DFT results

Formula & Space group & System & Functional & Remark & Result \\
\hline
Nb3V2C2N3 & P3m1 & - & HSE & - & density of states N(E) averaged over approximately E$_F$ ± 0.4 eV 0.393 states/eV per atom \\
Y5Co2Cu & Fmmm & neutral Cu vacancy, 32-atom cell & GGA-PBEsol & doubtful: it relaxed to a cell whose proportions differ from the given one's by over 8% & density of states N(E) averaged over approximately E$_F$ ± 0.4 eV 1.081 states/eV per atom \\
Hf$_3$ZrIr$_4$Sb$_4$ & No. 111 & - & LAK & - & density of states N(E) averaged over approximately E$_F$ ± 0.4 eV 0.199 states/eV per atom \\
Ti$_5$MoFe$_6$ & No. 71 & uniaxial strain ∥ [100]: +3.6%, transverse dimensions constant & GGA-PBEsol & - & density of states N(E) averaged over approximately E$_F$ ± 0.4 eV 0.846 states/eV per atom; spin polarization P close to the Fermi level 34.76 %; maximum local spin moment 0.625 μ_B; σ (uniaxial, tension positive) 10.32 GPa \\
Ir3Rh5 & Pmm2 & - & r²SCAN & - & density of states N(E) averaged over approximately E$_F$ ± 0.4 eV 1.131 states/eV per atom \\
Sr$_2$Pd$_3$Au$_3$Ga$_2$ & No. 12 & - & r²SCAN & - & density of states N(E) averaged over approximately E$_F$ ± 0.4 eV 0.380 states/eV per atom \\
Zr$_4$PtCu & No. 123 & - & HISS & - & density of states N(E) averaged over approximately E$_F$ ± 0.4 eV 0.484 states/eV per atom \\
TaW$_3$S$_7$Te & No. 1 & I atom occupying a S lattice site (IS) (site 3 of 7), substitution level 1/14 & optB88-vdW & - & density of states N(E) averaged over approximately E$_F$ ± 0.4 eV 0.193 states/eV per atom \\
LaAg$_2$Si$_2$ & No. 139 & As atom occupying a Si lattice site (AsSi), substitution level 1/10 & GGA-PBEsol & - & density of states N(E) averaged over approximately E$_F$ ± 0.4 eV 0.254 states/eV per atom \\
AgCu & No. 65 & - & GGA-PBEsol & - & density of states N(E) averaged over approximately E$_F$ ± 0.4 eV 0.285 states/eV per atom \\
AgInSe$_2$ & No. 166 & Be atom occupying an In lattice site (BeIn), substitution level 1/7 & GGA-PBEsol & - & density of states N(E) averaged over approximately E$_F$ ± 0.4 eV 0.322 states/eV per atom \\
LiCa2RuO6 & P21/c & neutral Li vacancy, 40-atom cell & optPBE-vdW & - & density of states N(E) averaged over approximately E$_F$ ± 0.4 eV 0.481 states/eV per atom; spin polarization P close to the Fermi level 25.38 %; net spin magnetic moment per cell 2.555 μ_B; maximum local spin moment 0.397 μ_B \\
MgRh$_2$Si & No. 63 & neutral Si vacancy (VSi), periodic cell with 24 atoms & r²SCAN+SOC & - & density of states N(E) averaged over approximately E$_F$ ± 0.4 eV 0.560 states/eV per atom \\
CoSb$_3$Se$_3$S$_5$ & No. 8 & - & HSE & - & density of states N(E) averaged over approximately E$_F$ ± 0.4 eV 0.265 states/eV per atom \\
PdNi$_5$PtGe$_4$ & No. 156 & neutral Pt-on-Ge antisite (PtGe) (7-fold site), periodic cell with 33 atoms & GGA-PBEsol & - & density of states N(E) averaged over approximately E$_F$ ± 0.4 eV 0.606 states/eV per atom \\
IrAlO4 & I41md & - & r²SCAN & - & density of states N(E) averaged over approximately E$_F$ ± 0.4 eV 0.296 states/eV per atom \\